DFT results

MnCm6Si2S14 in P3, #143; r²SCAN; hole mass (in the ab plane) 8.2 m_e; hole mass (along c) 29 m_e